Within r2SCAN with HSE06 band edges, hydrogen at an interstitial site in TiAl2MgO6 in R3 is found to have a 0–0 transition energy for hole capture starting from charge state -1 of 4.13 eV, a Franck–Condon relaxation energy on hole trapping by the -1 charge state of 2.09 eV, a luminescence peak if a centre of charge -1 captures a hole radiatively of 2.04 eV and a photoluminescence linewidth at room temperature for recombination of a valence-band hole with the defect in charge state -1 of 1.12 eV.

W on Nb's site in ferroelectric LiNbO3 in R3c was studied in HSE06, where its 0–0 transition energy for hole capture starting from charge state 0 equals 4.17 eV, its Franck–Condon relaxation energy on hole trapping by the 0 charge state equals 1.02 eV, its mean energy of the phonons coupled to hole capture by a centre of charge 0 equals 86 meV, its lower limit on the Huang–Rhys factor for hole capture by a center of charge 0 equals 11.8, its ΔE_b (classical, nonradiative hole capture, q = 0) equals 2.45 eV and its luminescence peak if a centre of charge 0 captures a hole radiatively equals 3.15 eV.

Oxygen-site fluorine in vanadia in C2/m (site 4i at 0.15 0 0.48) was studied in r2SCAN+rVV10 with HSE06 band edges (remark: further charges may be stable), where its 0–0 transition energy for hole capture starting from charge state 0 equals 2.62 eV, its Franck–Condon relaxation energy on hole trapping by the 0 charge state equals 0.38 eV, its mean energy of the phonons coupled to hole capture by a centre of charge 0 equals 82 meV, its lower limit on the Huang–Rhys factor for hole capture by a center of charge 0 equals 4.7, its ΔE_b (classical, nonradiative hole capture, q = 0) equals 3.26 eV and its luminescence peak if a centre of charge 0 captures a hole radiatively equals 2.24 eV.

Within r2SCAN with HSE06 band edges, Zn vacancy in AgZnPO4 in P21/c (remark: further charges may be stable) is found to have a zero-phonon transition energy for electron capture by the q = -1 defect of 1.28 eV, a lattice reorganization energy λ (e⁻ capture, initial q = -1) of 1.19 eV, an average phonon energy ⟨ħω⟩ for electron trapping at a defect of charge -1 of 58 meV and a classical energy barrier to non-radiative electron capture by the defect in charge state -1 of 0.00 eV.

Si on Mg's site in chalcopyrite MgSiAs2 in I-42d was studied in r2SCAN with HSE06 band edges, where its 0–0 transition energy for hole capture starting from charge state +1 equals 0.95 eV, its Franck–Condon relaxation energy on hole trapping by the +1 charge state equals 0.34 eV, its mean energy of the phonons coupled to hole capture by a centre of charge +1 equals 28 meV, its lower limit on the Huang–Rhys factor for hole capture by a center of charge +1 equals 12.2, its ΔE_b (classical, nonradiative hole capture, q = +1) equals 0.27 eV and its luminescence peak if a centre of charge +1 captures a hole radiatively equals 0.61 eV.

F on O's site in SnTa2O6 in C2/c (site 8f at 0.07 0.08 0.59) was studied in r2SCAN with HSE06 band edges (remark: further charges may be stable), where its 0–0 transition energy for hole capture starting from charge state 0 equals 2.60 eV, its Franck–Condon relaxation energy on hole trapping by the 0 charge state equals 0.67 eV, its mean energy of the phonons coupled to hole capture by a centre of charge 0 equals 83 meV, its lower limit on the Huang–Rhys factor for hole capture by a center of charge 0 equals 8.0, its ΔE_b (classical, nonradiative hole capture, q = 0) equals 1.40 eV and its luminescence peak if a centre of charge 0 captures a hole radiatively equals 1.93 eV.

Within r2SCAN with HSE06 band edges, antimony-site oxygen in half-Heusler titanium cobalt antimonide is found to have a 0–0 transition energy for hole capture starting from charge state -2 of 0.95 eV, a Franck–Condon relaxation energy on hole trapping by the -2 charge state of 0.17 eV, a mean energy of the phonons coupled to hole capture by a centre of charge -2 of 24 meV, a lower limit on the Huang–Rhys factor for hole capture by a center of charge -2 of 6.9, a ΔE_b (classical, nonradiative hole capture, q = -2) of 0.91 eV and a luminescence peak if a centre of charge -2 captures a hole radiatively of 0.78 eV.

Within r2SCAN+rVV10 with HSE06 band edges, a silver vacancy in orthorhombic AgCsCl2 (remark: further charges may be stable) is found to have a zero-phonon transition energy for electron capture by the q = 0 defect of 2.70 eV, a lattice reorganization energy λ (e⁻ capture, initial q = 0) of 0.75 eV, an average phonon energy ⟨ħω⟩ for electron trapping at a defect of charge 0 of 25 meV, a lower bound to the Huang-Rhys S factor for electron capture at a centre in charge state 0 of 30.6, a classical energy barrier to non-radiative electron capture by the defect in charge state 0 of 1.27 eV and an emission peak energy for radiative electron capture in charge state 0 of 1.95 eV.

Within r2SCAN with HSE06 band edges, lanthanum-site zirconium in LaCN2Cl in P21/m is found to have a 0–0 transition energy for hole capture starting from charge state 0 of 3.27 eV, a Franck–Condon relaxation energy on hole trapping by the 0 charge state of 0.78 eV, a mean energy of the phonons coupled to hole capture by a centre of charge 0 of 81 meV, a lower limit on the Huang–Rhys factor for hole capture by a center of charge 0 of 9.7, a ΔE_b (classical, nonradiative hole capture, q = 0) of 1.98 eV and a luminescence peak if a centre of charge 0 captures a hole radiatively of 2.49 eV.

Within r2SCAN with HSE06 band edges, tin-site vanadium in copper magnesium tin sulfide in I-42m is found to have a zero-phonon transition energy for electron capture by the q = +1 defect of 0.98 eV, a lattice reorganization energy λ (e⁻ capture, initial q = +1) of 0.16 eV, an average phonon energy ⟨ħω⟩ for electron trapping at a defect of charge +1 of 41 meV, a lower bound to the Huang-Rhys S factor for electron capture at a centre in charge state +1 of 3.9, a classical energy barrier to non-radiative electron capture by the defect in charge state +1 of 1.09 eV and an emission peak energy for radiative electron capture in charge state +1 of 0.83 eV.

Within r2SCAN with HSE06 band edges, a mercury vacancy in ordered Mg0.25Hg0.25Zn0.5S in I-42m (remark: further charges may be stable) is found to have a zero-phonon transition energy for electron capture by the q = -1 defect of 1.34 eV, a lattice reorganization energy λ (e⁻ capture, initial q = -1) of 0.51 eV, an average phonon energy ⟨ħω⟩ for electron trapping at a defect of charge -1 of 27 meV, a lower bound to the Huang-Rhys S factor for electron capture at a centre in charge state -1 of 18.9, a classical energy barrier to non-radiative electron capture by the defect in charge state -1 of 0.34 eV and an emission peak energy for radiative electron capture in charge state -1 of 0.83 eV.

Within r2SCAN with HSE06 band edges, N on O's site in ScInO3 in R-3 (remark: further charges may be stable) is found to have a zero-phonon transition energy for electron capture by the q = 0 defect of 2.55 eV, a lattice reorganization energy λ (e⁻ capture, initial q = 0) of 0.90 eV, an average phonon energy ⟨ħω⟩ for electron trapping at a defect of charge 0 of 55 meV, a lower bound to the Huang-Rhys S factor for electron capture at a centre in charge state 0 of 16.3 and an emission peak energy for radiative electron capture in charge state 0 of 1.65 eV.

Within r2SCAN with HSE06 band edges, a native titanium interstitial in brookite (titania) (remark: further charges may be stable) is found to have a 0–0 transition energy for hole capture starting from charge state +3 of 3.19 eV, a Franck–Condon relaxation energy on hole trapping by the +3 charge state of 0.54 eV, a mean energy of the phonons coupled to hole capture by a centre of charge +3 of 73 meV, a lower limit on the Huang–Rhys factor for hole capture by a center of charge +3 of 7.4, a ΔE_b (classical, nonradiative hole capture, q = +3) of 3.23 eV and a luminescence peak if a centre of charge +3 captures a hole radiatively of 2.65 eV.

Within r2SCAN with HSE06 band edges, a native tantalum interstitial in Dion–Jacobson layered perovskite Ta3Ba2CsO10 (remark: further charges may be stable) is found to have a 0–0 transition energy for hole capture starting from charge state +4 of 2.95 eV, a Franck–Condon relaxation energy on hole trapping by the +4 charge state of 0.95 eV, a mean energy of the phonons coupled to hole capture by a centre of charge +4 of 67 meV, a lower limit on the Huang–Rhys factor for hole capture by a center of charge +4 of 14.2, a ΔE_b (classical, nonradiative hole capture, q = +4) of 1.05 eV and a luminescence peak if a centre of charge +4 captures a hole radiatively of 2.00 eV.

Within r2SCAN with HSE06 band edges, N on O's site in Li4Ta3NbO12 in R3 (site 9b at 0.05 0.34 0.61) is found to have a zero-phonon transition energy for electron capture by the q = 0 defect of 3.23 eV, a lattice reorganization energy λ (e⁻ capture, initial q = 0) of 1.30 eV, an average phonon energy ⟨ħω⟩ for electron trapping at a defect of charge 0 of 63 meV, a lower bound to the Huang-Rhys S factor for electron capture at a centre in charge state 0 of 20.4, a classical energy barrier to non-radiative electron capture by the defect in charge state 0 of 0.72 eV and an emission peak energy for radiative electron capture in charge state 0 of 1.93 eV.

Germanium-site aluminum in CaGeB2O6 in R-3 was studied in r2SCAN with HSE06 band edges (remark: further charges may be stable), where its zero-phonon transition energy for electron capture by the q = 0 defect equals 4.99 eV, its lattice reorganization energy λ (e⁻ capture, initial q = 0) equals 1.33 eV, its average phonon energy ⟨ħω⟩ for electron trapping at a defect of charge 0 equals 96 meV, its lower bound to the Huang-Rhys S factor for electron capture at a centre in charge state 0 equals 13.9, its classical energy barrier to non-radiative electron capture by the defect in charge state 0 equals 2.50 eV and its emission peak energy for radiative electron capture in charge state 0 equals 3.65 eV.